Hf2N2Te in P4_2/nmc
functional: r2SCAN
theoretical minimum direct energy gap: 1.61 eV

Bi2Te3 in R3m, mobile electrons
functional: r2SCAN + SOC
remark: The undoped crystal's own electrons and holes change the coefficient by 10 μV/K or more up to 10¹⁸ per cm³ at 300 K, up to 10¹⁹ at 600 K and up to 10²⁰ at 900 K, and the second set's often at heavier doping and lower temperature too. Those values hang on the gap, and on giving electrons and holes the same relaxation time. r2SCAN usually makes a gap too narrow. HSE06 gives these bands a gap of 0.25 eV
Seebeck coefficient (1e+18 cm⁻³ doping, 900 K): -53 uV/K
Seebeck coefficient (1e+19 cm⁻³ doping, 900 K): -79 uV/K
Seebeck coefficient (1e+20 cm⁻³ doping, 900 K): -138 uV/K

KCuOsCl6 in C2
functional: r2SCAN+rVV10 shifted to the HSE06 gap
theoretical absorption threshold measured from the band-gap energy: 0.08 eV
photon energy at which the direct absorption coefficient reaches 10 μm⁻¹: 1.07 eV
theoretical maximum power conversion efficiency of a 0.5 μm thick solar cell from direct absorption: 22.4 %

LaAc2ThBi4 in P2/m
functional: r2SCAN+rVV10
theoretical Eg^SOC: 0.00 eV

cubic BP(110) covered by cubic PtP2(110)
functional: r2SCAN+rVV10 with HSE06 band edges
VBM of PtP2 relative to BP: -0.15 eV
CBM of PtP2 relative to BP: -0.35 eV

SrCa2MoN4 in Pbca
functional: r2SCAN
energy above hull (E_hull): 0.0 meV atom⁻¹
atomisation energy per atom: 5.04 eV/atom
mass density: 4.02 g/cm³

Ta4Nb4Ru in I4/mmm
functional: Eliashberg theory (on r2SCAN's linear response, with PBEsol's spin-orbit correction)
r2SCAN electronic specific heat coefficient γ, including any spin-orbit correction: 38.92 mJ/(mol K²)
anisotropic Migdal–Eliashberg critical temperature Tc (r²SCAN, SOC-corrected where applicable): 5.8 K
electron-phonon coupling constant λ: 0.79
isotropic Eliashberg Tc: 5.7 K
r2SCAN pairing gap variation over the Fermi surface, with spin-orbit correction if any: 37 %
defect-free London length λL calculated with r2SCAN, including the spin-orbit correction if any: 50 nm

Cs2Ca2P6O18·2H2O in P2_1/c
functional: r2SCAN
electric field gradient Vzz at Cs: 3.72 ×10²¹ V/m²
ηQ(Cs): 0.53
size of the Cs NMR quadrupolar coupling CQ: 0.309 MHz
position of the highest-frequency peak in the cesium NQR spectrum: 0.064 MHz
electric field gradient Vzz at Ca: -2.12 ×10²¹ V/m²
ηQ(Ca): 0.50

CaAl2O4 in P2_1/m, Cl atom occupying an O lattice site, Wyckoff 2e, x = 0.04, y = 0.25, z = 0.7
functional: HSE06
remark: further charges may be stable
donor level (+/0) above Ev: 6.09 eV
donor level (+/0) below Ec: 0.79 eV

film of cubic La2Hf2O7(110) on cubic AlP(110)
functional: r2SCAN+rVV10
W_sep: 1.18 J m⁻²
shortest film–substrate distance: 1.78 Å
interfacial dipole: -1.77 eV

PuFeGeH2 in Cmcm
functional: r2SCAN
total DOS at the Fermi energy calculated with SOC: 0.64 per eV per atom

Mn2B in I4/mcm, -1% (100) biaxial strain
functional: PBEsol
lowest optical phonon frequency at Γ (imaginary shown as negative): 253.6 cm^-1

Hf3VIn2C2 in P3m1
functional: r2SCAN
average net Bader charge per Hf atom: 1.60 e
average net Bader charge per V atom: 1.19 e
average net Bader charge per In atom: -0.82 e
average net Bader charge per C atom: -2.18 e

amorphous O60Sn20Zn20, Zr atom occupying a Sn site
functional: HSE06
remark: this method missed its lab check; a learned potential made the glass
standard deviation of the vertical +1 → 0 trap level above the valence band edge, taken over sites: 0.21 eV

RbPd(SO4)2 in C2/m
functional: r2SCAN
energy above hull (E_hull): 0.0 meV atom⁻¹
atomisation energy per atom: 4.17 eV/atom
mass density: 3.57 g/cm³

zinc-blende MgSe in F-43m, -1.6% biaxial strain in the (001) plane
functional: PET-OMat-S+D3(BJ) (machine-learned potential)
volume: 26 A^3/atom

Si, N–N defect pair (N_{i}–N_{i})
functional: HSE06
Eb (positive = bound) for Fermi energy at the valence band edge: 3.00 eV
Eb (positive = bound) for Fermi energy at mid-gap: 4.00 eV
Eb (positive = bound) for Fermi energy at the conduction band edge: 3.44 eV
Eb (positive = bound) for neutral pair from neutral constituents: 4.00 eV

Y4MnZn in P-1
functional: r2SCAN
nearest-neighbour Mn–Mn distance: 2.61 Å
nearest-neighbour Y–Zn distance: 2.90 Å

SrNi3Au2 in P6/mmm
functional: r2SCAN
nearest-neighbour Ni–Au distance: 2.60 Å
nearest-neighbour Sr–Au distance: 3.06 Å

MoO3 in P4/nmm, free holes
functional: r2SCAN + SOC
remark: The undoped crystal's own electrons and holes change the coefficient by 10 μV/K or more up to 10²⁰ per cm³ at 300 K, up to 10²⁰ at 600 K and up to 10²¹ at 900 K, and the second set's often at heavier doping and lower temperature too. Those values, of which some even have their sign reversed, hang on the gap, and on giving electrons and holes the same relaxation time. r2SCAN usually makes a gap too narrow. HSE06 gives these bands a gap of 0.82 eV
Seebeck coefficient (1e+18 cm⁻³ doping, 600 K): -122 uV/K
Seebeck coefficient (1e+19 cm⁻³ doping, 600 K): -116 uV/K
Seebeck coefficient (1e+20 cm⁻³ doping, 600 K): -15 uV/K
Seebeck coefficient (1e+21 cm⁻³ doping, 600 K): 117 uV/K

amorphous P10Se60Te30
functional: r2SCAN+rVV10
remark: a learned potential made the glass
harmonic specific heat at 100 K: 0.207 J/g·K
harmonic specific heat at 150 K: 0.238 J/g·K
harmonic specific heat at 200 K: 0.253 J/g·K
harmonic specific heat at 250 K: 0.262 J/g·K
harmonic specific heat at 300 K: 0.267 J/g·K
harmonic specific heat at 400 K: 0.273 J/g·K

ordered InTe0.5S0.5, nanosheet
functional: HSE06
remark: doubtful
electron affinity: 4.5 eV

Ba2BiScO5 in Cmc21
functional: r2SCAN
theoretical minimum direct energy gap: 2.67 eV
theoretical Eg^SOC: 2.14 eV

GeTe2 in P2_1/c
functional: r2SCAN+rVV10
mass density: 5.05 g/cm³
E_compound − E_competing phases: 29 meV atom⁻¹
atomisation energy per atom: 3.04 eV/atom

L10 FeAu
functional: r2SCAN
phonon cutoff frequency: 219 cm^-1
⟨ωph⟩: 130 cm^-1
Debye temperature ΘD based on the mean phonon frequency ⟨ω⟩: 249 K
width of the largest phonon bandgap: 0 cm^-1
E_ZPE: 24.1 meV atom⁻¹
isochoric specific heat capacity (298 K): 0.190 J/g·K

Ca6TiO8 in Fm-3m, holes
functional: r2SCAN + SOC
Seebeck coefficient (1e+18 cm⁻³ doping, 900 K): 866 uV/K
Seebeck coefficient (1e+19 cm⁻³ doping, 900 K): 668 uV/K
Seebeck coefficient (1e+20 cm⁻³ doping, 900 K): 470 uV/K
Seebeck coefficient (1e+21 cm⁻³ doping, 900 K): 273 uV/K

Ba4ZrV3O12 in C2
functional: r2SCAN+U shifted to the HSE06 gap
theoretical absorption threshold measured from the band-gap energy: 0.31 eV
photon energy at which the direct absorption coefficient reaches 10 μm⁻¹: 2.91 eV
α at 589 nm (direct transitions only): 0.00 per μm
theoretical maximum power conversion efficiency of a 0.5 μm thick solar cell from direct absorption: 9.1 %

Pm-3m Ba3SnO(111) on P63/mmc InSe(0001)
functional: r2SCAN+rVV10
remark: this method failed a lab check: work of separation
W_sep: 1.06 J m⁻²

C15 HfFe2 in Fd-3m, (110) surface, ending in Fe over HfFe
functional: r2SCAN
work function φ: 4.0 eV

TlCuSn2S4 in Cmcm
functional: r2SCAN
plasma frequency ωp: 1.20 eV
square root of the mean-square Fermi velocity: 4.41 ×10⁵ m/s
figure of merit ρ0λ: 158 ×10⁻¹⁶ Ω m²
plasma frequency along the direction where it is lowest: 0.54 eV
maximum Drude plasma frequency: 1.45 eV
resistivity × MFP along the best axis: 114 ×10⁻¹⁶ Ω m²

C15H13N3OS2 in P-1
functional: r2SCAN+rVV10
N 2p orbital occupancy per atom: 3.6
occupied N 2p band center relative to the valence band maximum: -4.53 eV
S 3p orbital occupancy per atom: 3.8
occupied S 3p band center relative to the valence band maximum: -3.38 eV

HfPdCuAl in P-6m2
functional: r2SCAN
total DOS at the Fermi energy calculated with SOC: 0.52 per eV per atom